First-principles data

Au3InO6 (C2/m); r2SCAN meta-GGA; unit-cell volume: 554.0 Å³; number of atoms in the cell: 40
SrAgGe3 (I4mm); HSE06 hybrid DFT; unit cell volume (Z = 2): 220.6 Å³; volume per atom: 22.06 Å³
FeB-type ZrSi; PET-MAD-S 1.6 (machine-learned potential); cell volume (8 atoms): 141.6 Å³; volume per atom: 17.70 Å³
Co6ZrSnGe5 (P-6m2); DFT (PBEsol); unit-cell volume (Z = 1): 172.5 Å³
NaAgZn2In2S6 (Pm); r2SCAN meta-GGA; cell volume: 280.6 Å³; number of atoms in the cell: 12
AcO(OH) (P2_1); r2SCAN meta-GGA; unit-cell volume: 117.5 Å³; number of atoms in the cell: 8
Mg2HfPb (P4/mmm); DFT (PBEsol); volume of the unit cell (Z = 1): 85.57 Å³
BaCaTi2O6 (Cm); DFT (PBEsol) (remark: doubtful: it relaxed to a cell whose proportions differ from the given one's by over 8%); cell volume V: 241.3 Å³; number of formula units Z: 2
TaNbCo4 (F-43m); MACE-MPA-0 (machine-learned potential); unit cell volume (24 atoms): 306.3 Å³; volume per atom: 12.76 Å³
TaWMo2P4 (Pmm2); RPBE; cell volume V (8 atoms): 121.2 Å³
Cd2MgS2Se (Imm2); DFT (PBE) (remark: doubtful: the cell isn't fully relaxed); cell volume (Z = 2): 319.6 Å³
Ho5BiTe5 (C2/m); r2SCAN+rVV10; unit cell volume (22 atoms): 677.6 Å³
NbSn4S8Se2 (P3m1); rev-vdW-DF2; unit cell volume (15 atoms): 341.7 Å³
CaAl2HfO6 (R32); DFT (PBE); unit cell volume (hexagonal axes, 30 atoms): 304.2 Å³
Hf3Rh2Pd5Ag10 (P4/mmm); r2SCAN meta-GGA; unit cell volume: 328.8 Å³; number of formula units Z: 1
BaSrWAlO6 (F-43m); SG4; volume of the conventional unit cell (40 atoms): 476.5 Å³
LiB3O5 (P2_1); r2SCAN meta-GGA; conventional cell volume (Z = 2): 130.3 Å³; volume per atom: 7.240 Å³
Y6SbAs3Se2 (C2); PET-OMat-S (machine-learned potential); unit cell volume: 608.8 Å³; number of atoms in the cell: 24
alpha-quartz GeO2 (P3221); PBE+D3(BJ); cell volume V: 123.4 Å³; number of formula units Z: 3
Rb3KTl2H6 (P-3m1); r2SCAN meta-GGA; volume of the unit cell: 277.2 Å³; number of atoms in the cell: 12
AuPb4P2 (C2/m); DFT (PBEsol); unit cell volume: 376.9 Å³; number of atoms in the cell: 14
Zr4As3O (Cmmm); SOGGA; volume of the conventional unit cell: 283.3 Å³; number of formula units Z: 2; volume per atom: 17.71 Å³
Ba3Al2F12 (Pnnm); r2SCAN meta-GGA; unit-cell volume (Z = 4): 954.0 Å³
Fe2Co (Fmmm); optB86b-vdW; unit-cell volume (12 atoms): 134.2 Å³